Computed values

VPO4 (#62); r²SCAN+U; energy above the ground-state hull 38 meV atom⁻¹; theoretical density 3.46 g/cm³
LiMnAlH6 (P21/c); r2SCAN; energy above the ground-state hull 31 meV atom⁻¹; crystal binding energy relative to isolated atoms 2.64 eV per atom; theoretical density 2.20 g/cm³
TmI3 (#12); r²SCAN+rVV10 (remark: 4f levels left out); energy above the ground-state hull 0.0 meV atom⁻¹; theoretical density 5.53 g/cm³; formation energy per atom including spin-orbit coupling -1.572 eV per atom; vs expt.: TmI3 (R-3): formation enthalpy = -602 kJ/mol (298 K); TmI3 (trigonal, R-3): density = 5.6 g/cm³
TlAgCo2Br6 (C2/c); r²SCAN+U+rVV10; energy above the ground-state hull 41 meV atom⁻¹; theoretical density 5.19 g/cm³; formation energy per atom including spin-orbit coupling -0.627 eV per atom